Simulation summary

formula  space group  system  theory  result
Sn<sub>2</sub>ZrSeS<sub>5</sub>  P3m1  gap: HSE06, wavelength: 589, thickness: 500  r2SCAN+rVV10  calculated Kane parameter E<sub>p</sub> for the transition across the lowest direct bandgap 2.69 eV
PaCsSe<sub>3</sub>  Cmcm  -  r2SCAN+rVV10  mass per unit volume 5.99 g cm⁻³; E<sub>compound</sub> − E<sub>competing</sub> phases 20 meV atom⁻¹; cohesive energy of the solid 4.77 eV/atom
InHg<sub>2</sub>Li  Fm-3m  -  LDA  calculated band-gap energy 0.00 eV
stannite CZGSe  I-42m  (001) plane strained biaxially by +3%  LDA  strain energy 8.949 meV atom⁻¹; average in-plane stress (tensile positive) 2.277 GPa